Simulation summary

BeAg2SiS4 in I-4, tetragonal was studied in r2SCAN, where its NLO coefficient d_powder equals 7.84 pm/V, its maximum SHG coefficient d for parallel pump and harmonic polarizations equals 10.7 pm/V and its nonlinear optical Miller delta δ_M equals 0.068 pm/V.

PZT 50/50 in P4mm, tetragonal was studied in r2SCAN, where its NLO coefficient d_powder equals 12.0 pm/V, its maximum SHG coefficient d for parallel pump and harmonic polarizations equals 14.1 pm/V and its nonlinear optical Miller delta δ_M equals 0.101 pm/V.

Within r2SCAN, the vanadium ruthenium arsenide VRuAs in F-43m, cubic is found to have a NLO coefficient d_powder of 19.7 pm/V, a maximum SHG coefficient d for parallel pump and harmonic polarizations of 27.0 pm/V, an index of refraction (n) of 5.044 and a nonlinear optical Miller delta δ_M of 0.001 pm/V.

Within r2SCAN, CaAlO4B in Ccc2, orthorhombic is found to have a NLO coefficient d_powder of 0.35 pm/V, a maximum SHG coefficient d for parallel pump and harmonic polarizations of 0.58 pm/V and a nonlinear optical Miller delta δ_M of 0.093 pm/V.

Within r2SCAN, the lanthanum gallium selenide LaGaSe2 in Pm, monoclinic is found to have a NLO coefficient d_powder of 35.8 pm/V, a maximum SHG coefficient d for parallel pump and harmonic polarizations of 50.5 pm/V and a nonlinear optical Miller delta δ_M of 0.029 pm/V.

Within r2SCAN, TeSe5 in C2 is found to have a NLO coefficient d_powder of 170 pm/V, a maximum SHG coefficient d for parallel pump and harmonic polarizations of 261 pm/V and a nonlinear optical Miller delta δ_M of 0.102 pm/V.

the lanthanum titanium niobium oxide LaTiNbO6 in C2, monoclinic was studied in r2SCAN, where its NLO coefficient d_powder equals 0.97 pm/V, its maximum SHG coefficient d for parallel pump and harmonic polarizations equals 1.68 pm/V and its nonlinear optical Miller delta δ_M equals 0.018 pm/V.

Within r2SCAN, Ba2KP5O15 in Pc, monoclinic is found to have a NLO coefficient d_powder of 0.39 pm/V, a maximum SHG coefficient d for parallel pump and harmonic polarizations of 0.71 pm/V and a nonlinear optical Miller delta δ_M of 0.114 pm/V.

Within r2SCAN, Rb2LiAsO4 in Cmc21 is found to have a NLO coefficient d_powder of 0.75 pm/V, a maximum SHG coefficient d for parallel pump and harmonic polarizations of 1.12 pm/V and a nonlinear optical Miller delta δ_M of 0.198 pm/V.

Within r2SCAN, ZnCd2Te2Se in Cmc21, orthorhombic is found to have a NLO coefficient d_powder of 23.7 pm/V, a maximum SHG coefficient d for parallel pump and harmonic polarizations of 47.3 pm/V and a nonlinear optical Miller delta δ_M of 0.102 pm/V.

Within r2SCAN, tungsten telluride in R3m, rhombohedral is found to have a NLO coefficient d_powder of 24.6 pm/V, a maximum SHG coefficient d for parallel pump and harmonic polarizations of 29.9 pm/V and a nonlinear optical Miller delta δ_M of 0.010 pm/V.

Within r2SCAN, CuGaGeS4 in I-4 is found to have a NLO coefficient d_powder of 20.2 pm/V, a maximum SHG coefficient d for parallel pump and harmonic polarizations of 27.6 pm/V and a nonlinear optical Miller delta δ_M of 0.092 pm/V.

the magnesium cadmium sulfide Mg2CdS3 in Fdd2, orthorhombic was studied in r2SCAN, where its NLO coefficient d_powder equals 3.97 pm/V, its maximum SHG coefficient d for parallel pump and harmonic polarizations equals 5.44 pm/V and its nonlinear optical Miller delta δ_M equals 0.116 pm/V.

Within r2SCAN, Ba2Ga2SiO7 in P21 is found to have a NLO coefficient d_powder of 0.19 pm/V, a maximum SHG coefficient d for parallel pump and harmonic polarizations of 0.32 pm/V and a nonlinear optical Miller delta δ_M of 0.021 pm/V.

Within r2SCAN, BeSnN2 in I-42d is found to have a NLO coefficient d_powder of 1.20 pm/V, a maximum SHG coefficient d for parallel pump and harmonic polarizations of 1.64 pm/V and a nonlinear optical Miller delta δ_M of 0.009 pm/V.

Within r2SCAN, Al3AsTe3 in Cm, monoclinic is found to have a NLO coefficient d_powder of 35.9 pm/V, a maximum SHG coefficient d for parallel pump and harmonic polarizations of 58.5 pm/V and a nonlinear optical Miller delta δ_M of 0.116 pm/V.

Within r2SCAN, the lead zirconium titanium oxide Pb3Zr2TiO9 in Cm, monoclinic is found to have a NLO coefficient d_powder of 7.27 pm/V, a maximum SHG coefficient d for parallel pump and harmonic polarizations of 10.6 pm/V and a nonlinear optical Miller delta δ_M of 0.069 pm/V.

Within r2SCAN, wurtzite boron nitride is found to have a NLO coefficient d_powder of 1.39 pm/V, a maximum SHG coefficient d for parallel pump and harmonic polarizations of 2.59 pm/V and a nonlinear optical Miller delta δ_M of 0.034 pm/V.

the tantalum tungsten oxide Ta2W2O11 in C2, monoclinic was studied in r2SCAN, where its NLO coefficient d_powder equals 3.56 pm/V, its maximum SHG coefficient d for parallel pump and harmonic polarizations equals 6.02 pm/V and its nonlinear optical Miller delta δ_M equals 0.174 pm/V.